1. TiNbCN (P4mm): MACE-MPA-0 (machine-learned potential) lowest optical phonon at the zone centre (negative if imaginary) 107.9 cm⁻¹
2. AgCeO (P4/nmm, No. 129): DFT (PBEsol) lowest optical phonon at the zone centre (negative if imaginary) 59.81 cm⁻¹